At the r²SCAN+rVV10 level, monoclinic AgCl5LaRb [No. 15] shows an energy above the hull (EAH) of 104 meV per atom, a cohesive energy per atom of 3.94 eV atom⁻¹ and a crystal density of 3.31 g/cm3.
According to r²SCAN, hexagonal H13LiMg4Ru2 [No. 194] has a r²SCAN energy gap without spin-orbit interaction of 3.51 eV.
At the HSE level, the point defect C_Zn in melt-quenched amorphous InGaZnO4 (⟨…⟩ over sites) (remark: this method missed its lab check; a learned potential made the glass; only 3 of 6 sites gave a value) shows a vertical CTL (0 → +1) vs. VBM of 0.17 eV and a vertical CTL (0 → +1) depth from the CBM of 2.55 eV.
According to r²SCAN+D3(BJ), monoclinic PtS6Se2 [No. 12] has a formation energy from the elements of -0.01 eV atom⁻¹.
According to optB88-vdW, monoclinic Li2O4RhSc [No. 10] has a theoretical E_gap of 1.24 eV.
At the r²SCAN+U, by a search for non-collinear orders level, NaLiFe2Si4O12 [C2] shows a M_tot (noncollinear) of 0.00 μB per formula unit.
At the r²SCAN + spin-orbit coupling level, holes in Ag2CdSiSe3S [Cm] (remark: The undoped crystal's own electrons and holes change the coefficient by 10 μV/K or more up to 10¹⁸ per cm³ at 900 K, and the second set's often at heavier doping and lower temperature too. Those values hang on the gap, and on giving electrons and holes the same relaxation time. r2SCAN usually makes a gap too narrow. HSE06 gives these bands a gap of 1.51 eV) shows a maximum PF/τ at 300 K of 8.4 ×10¹⁰ W/(m K² s), a maximum PF/τ at 600 K of 26 ×10¹⁰ W/(m K² s) and a maximum PF/τ at 900 K of 39 ×10¹⁰ W/(m K² s).
According to DFT-LDA, the point defect Ag_Ti (8-fold site) in Mn5Si3-type Si3Ti5 (site fraction 1/30) has a N(E) within ~0.4 eV of EF of 0.760 states/eV per atom.
According to vdW-DF3-opt1, Hf2WSe3Te3 [P3m1] has a formation energy from the elements of -0.75 eV atom⁻¹.
According to r²SCAN+rVV10 with HSE06 band edges, the point defect Vac_C in monoclinic C12H10CdN2O8 [No. 13] (4g, (x, y, z) = (0.44, 0.29, 0.53), μi fixed by the compound's decomposition phases) has a defect formation energy at the valence band maximum (q = 0) of 0.51 eV and a defect formation energy at the valence band maximum (q = -1) of 4.24 eV.
At the HSE level, Na2Ni(CO3)(PO4) [P1] shows a theoretical E_gap of 0.53 eV.
At the r²SCAN level, monoclinic MnS5Zn4 [No. 8] shows an avg. Bader vol. (Zn) of 13.1 Å3, an avg. Bader vol. (Mn) of 13.8 Å3 and an avg. Bader vol. (S) of 26.6 Å3.